formula	space group	functional	result
Au1 Lu2 Zn1	Pm, monoclinic	GGA-PBEsol	volume of the unit cell (4 atoms) 84.32 Å³
F11 Ni2 Rb7	I4/mmm, tetragonal	r2SCAN+U	unit cell volume (Z = 2) 731.2 Å³; volume per atom 18.28 Å³
Be5 Pt1 Te6	P4₂/mmc, tetragonal	r²SCAN	unit cell volume 1675 Å³; number of atoms in the cell 72
H1 Rh1 S2	Pmn2₁, orthorhombic	r2SCAN+D3(BJ)	cell volume V 124.8 Å³; number of atoms in the cell 8
Ga2 In2 N1 Sb3	P3m1, trigonal	PET-OMAD-S (machine-learned potential)	conventional cell volume (Z = 1) 210.6 Å³
N2 Sc3	R3̄m, rhombohedral	rev-vdW-DF2	cell volume V (hexagonal axes, Z = 3) 211.3 Å³
C2 Ge5 Pb1	Pmm2, orthorhombic	r²SCAN	unit-cell volume 149.8 Å³; number of formula units Z 1
Mg2GeSiN4	Pc	r²SCAN	unit cell volume 178.4 Å³; number of atoms in the cell 16; volume per atom 11.15 Å³
H4 Mg1 Nb2	R3̄m, rhombohedral	r²SCAN	volume of the unit cell (hexagonal axes, 21 atoms) 203.5 Å³
As1 Sb1 Se2 Y4	P2/m, monoclinic	r2SCAN+rVV10	cell volume V 202.9 Å³; number of formula units Z 1
Ge1 Li2 Se3	Amm2, orthorhombic	r2SCAN+rVV10	unit-cell volume 259.6 Å³; number of atoms in the cell 12
Ag1 Au3 Cu3	I4mm, tetragonal	GGA-PBEsol	volume of the unit cell 203.7 Å³; number of formula units Z 2